barium copper sulfur fluoride (#129), Pm replacing Cu / DD-RSH-CAM (remark: 4f levels left out) / transition level above valence band (+2/+1): 2.33 eV / transition level below conduction band (+2/+1): 1.42 eV / transition level above valence band (+1/0): 3.16 eV / transition level below conduction band (+1/0): 0.59 eV / transition level above valence band (0/-1): 3.17 eV / transition level below conduction band (0/-1): 0.58 eV
niobium oxytrifluoride (#63), O self-interstitial / r2SCAN+rVV10 with HSE06 band edges / transition level above valence band (+2/+1): 0.79 eV / transition level below conduction band (+2/+1): 3.25 eV / transition level above valence band (+1/0): 1.89 eV / transition level below conduction band (+1/0): 2.15 eV / transition level above valence band (0/-2): 2.95 eV / transition level below conduction band (0/-2): 1.09 eV
Zr16.67Si16.67O66.67 glass (at.%), Na in an interstitial position, average over sites / HSE06 (remark: this method failed its lab check; a learned potential made the glass; the carrier often lies away from the defect) / transition level above valence band (+1/0): 4.76 eV / transition level below conduction band (+1/0): 0.81 eV
Mg3CaGeN4 (#8), Al replacing Ge / HSE06 / transition level above valence band (0/-1): 0.09 eV / transition level below conduction band (0/-1): 2.24 eV
amorphous Si2N2O, Mo on Si's site, mean over sites / r2SCAN (remark: the same calculation in HSE06 failed its lab check in oxides; a learned potential made the glass) / transition level above valence band (+2/+1): -0.22 eV / transition level above valence band (+1/0): 1.08 eV / transition level above valence band (0/-1): 2.66 eV
In2ZnCu2S5 (#8), Cr replacing Zn / r2SCAN with HSE06 band edges / transition level above valence band (+1/0): 0.46 eV / transition level below conduction band (+1/0): 0.70 eV
Ta2W2O11 (R-3m), O vacancy, site 18h at 0.16 0.84 0.08 / DD-RSH-CAM (remark: further charges may be stable) / transition level above valence band (+2/+1): 3.63 eV / transition level below conduction band (+2/+1): 2.22 eV / transition level above valence band (+1/0): 4.36 eV / transition level below conduction band (+1/0): 1.49 eV
cubic zinc sulfide, Cl–Ag defect pair (Cl_S–Ag_Zn) / HSE06 / transition level above valence band (+1/0): 0.19 eV / transition level below conduction band (+1/0): 3.18 eV